Q: What does r2SCAN+rVV10 give for I2O5 (P21/c, No. 14)?
A: The phonon contribution to the Helmholtz free energy (T = 50 K) is 62 meV atom⁻¹, the phonon contribution to the Helmholtz free energy (T = 100 K) is 60 meV atom⁻¹, the phonon contribution to the Helmholtz free energy (T = 200 K) is 47 meV atom⁻¹, the phonon contribution to the Helmholtz free energy (T = 298 K) is 26 meV atom⁻¹, the phonon contribution to the Helmholtz free energy (T = 600 K) is -73 meV atom⁻¹ and the phonon contribution to the Helmholtz free energy (T = 1000 K) is -261 meV atom⁻¹.

Q: What does r2SCAN+rVV10 give for Mo(110) bonded to baddeleyite-type ZrO2(111) (remark: this method failed a lab check: a work of adhesion's change between two substrates)?
A: The reversible work per unit area to separate the interface into two free surfaces is 1.85 J m-2, the W_ad (capped at 2γ_metal) is 1.85 J m-2 and the θ_c is 117 deg.

Q: What does r2SCAN give for Hf2CTe (P63/mmc, No. 194)?
A: The real part of the dielectric function at 633 nm is 0.01 and the dielectric loss factor ε″ at 633 nm wavelength is 15.

Q: What does r2SCAN give for La3Ga4AmO12 (Pm, No. 6)?
A: The ΔE_hull is 13 meV atom⁻¹, the cohesive energy E_c is 5.86 eV per atom, the density ρ is 7.99 g/cm³ and the formation energy per atom including spin-orbit coupling is -2.891 eV per atom.

Task: estimate the r2SCAN result for Ag2CuGaS4 (I-4, No. 82).
Answer: electron spin polarisation at ε_F 8 %

Q: What does r2SCAN give for La4Ag2N (P21/m)?
A: The plasma frequency ω_p is 2.05 eV, the √⟨v_F²⟩ is 2.60 ×10⁵ m/s, the electrical resistivity times electron MFP is 33.1 ×10⁻¹⁶ Ω m², the ω_p,min is 1.35 eV, the largest principal value of ω_p is 2.52 eV and the figure of merit ρλ along the optimal transport axis is 22.6 ×10⁻¹⁶ Ω m².

Q: What does v2-sregTM give for BeAg2GeTe4 (I-42m) (on the lattice of BeAg2SnTe4)?
A: The near-Fermi-level density of states (DOS, window half-width ≈ 0.2 eV) is 0.211 states/eV per atom.

Task: estimate the HSE06 result for In on Ga's site next to a vacancy of N in wurtzite GaN (P63mc).
Answer: total magnetic moment in charge state +3 0 μ_B, total magnetic moment in charge state +2 1 μ_B, total magnetic moment in charge state +1 0 μ_B and total magnetic moment in charge state 0 1 μ_B

Q: What does r2SCAN give for VAu5(1 1 0) surface (Cmmm, No. 65) (half a plane of Au termination above Au and V)?
A: The work function Φ is 4.71 eV.

Task: estimate the r2SCAN with HSE06 band edges result for a V_Sc center in SrSc2F8 (C2/m, No. 12) (remark: further charges may be stable).
Answer: unpaired-spin count for q = +2 3, unpaired-spin count for q = +1 2, unpaired-spin count for q = -2 1 and unpaired-spin count for q = -3 0.00

Q: What does r2SCAN give for Cs2RbZnF6 (Fm-3m)?
A: The net spin moment is 0.10 μB per atom.

Q: What does r2SCAN+rVV10 give for Ba3P2S8 (R-3m, No. 166)?
A: The ΔE_f is -1.48 eV per atom.